Calculated properties

C<sub>14</sub>H<sub>18</sub>Ag<sub>2</sub>I<sub>4</sub>N<sub>2</sub> (No. 2) | r²SCAN+SOC | spin-splitting energy ΔE (VB): 0.00 meV | valence-band linear Rashba/Dresselhaus spin-splitting coefficient: 0.00 eV Å | spin-splitting energy ΔE (CB): 0.00 meV | spin-splitting strength α in the conduction band: 0.00 eV Å